Simulation summary

Calculations on tetragonal CrPd5Sb (space group P4/mmm, #123) with r²SCAN yield a mean atomic volume of 17 Å³ per atom.

Calculations on In7AlP8 (space group Fmm2) with PBEsol yield a Voigt–Reuss–Hill shear modulus of 33.69 GPa, a Young's modulus (Voigt–Reuss–Hill average) of 86.96 GPa, a Poisson's ratio from the Hill-averaged bulk and shear moduli of 0.290 and a HV (empirical estimate) of 5.088 GPa.